First-principles data

V4MoSn (Amm2, orthorhombic) / MACE-MPA-0 (machine-learned potential) / cell volume (12 atoms): 179.9 Å³
lanthanum yttrium oxide (P3m1, trigonal) / MACE-MPA-0 (machine-learned potential) / cell volume (5 atoms): 76.42 Å³ / volume per atom: 15.28 Å³
Li2CuPS4 (I-42m, tetragonal) / PBEsol / cell volume: 287.1 Å³ / number of formula units Z: 2
argyrodite Li6O(PO4)Br / r2SCAN / cell volume (52 atoms): 566.3 Å³
In3Ga3S3Te2Se (P31m) / LDA / cell volume (Z = 1): 314.0 Å³
CdSn2ZnTe4 (C2/m, monoclinic) / HSE06 / cell volume: 460.8 Å³ / number of formula units Z: 2
In4Al4NAs7 (R3m, rhombohedral) / PBEsol / cell volume (hexagonal axes, Z = 3): 1137 Å³
HfO2 (Pbcn) / r²SCAN+U / cell volume: 147.0 Å³ / number of formula units Z: 4 / volume per atom: 12.25 Å³
VCrSi4 (P2, monoclinic) / r2SCAN / cell volume: 217.6 Å³ / number of formula units Z: 3
Mg4PdO5 (C2/m, monoclinic) / PBE / cell volume: 202.8 Å³ / number of formula units Z: 2
thiourea phase V (CH4N2S) / r²SCAN+D3(BJ) / cell volume: 334.3 Å³ / number of atoms in the cell: 32
NaLi2Se2S7 (Imm2, orthorhombic) / r2SCAN / cell volume (24 atoms): 522.8 Å³ / volume per atom: 21.78 Å³
MgSnN2 (P3m1) / LAK / cell volume: 56.87 Å³ / number of formula units Z: 1
Mg2In3MnS8 (R-3m, rhombohedral) / CHGNet 0.3.0 (machine-learned potential) / cell volume (hexagonal axes, 42 atoms): 929.4 Å³ / volume per atom: 22.13 Å³
BaCaMgWN4 (P2_1/c, monoclinic) / r2SCAN / cell volume (Z = 4): 496.6 Å³
zinc metaborate (Pc, monoclinic) / PBE / cell volume: 121.0 Å³ / number of atoms in the cell: 14
BaSr2SnSeS3 (Cm, monoclinic) / r²SCAN+rVV10 / cell volume (Z = 2): 465.4 Å³ / volume per atom: 29.09 Å³
Ga2N (C2221) / r2SCAN / cell volume (Z = 52): 2201 Å³
Sc7Zr2N6 (P-31m) / r²SCAN+rVV10 / cell volume (Z = 1): 213.0 Å³
YScS (P3m1, trigonal) / r2SCAN / cell volume: 70.20 Å³ / number of formula units Z: 1
B5AlN4Sb2 (R3, rhombohedral) / r2SCAN / cell volume (hexagonal axes): 397.8 Å³ / number of atoms in the cell: 36
KHSe (R3m) / HSE03 / cell volume (hexagonal axes, Z = 3): 238.5 Å³
K4Ca2As2Te (I4/mmm, tetragonal) / r²SCAN+rVV10 / cell volume (18 atoms): 653.8 Å³
TaRuN2 (Pmma, orthorhombic) / MACE-MPA-0 (machine-learned potential) / cell volume (Z = 2): 81.72 Å³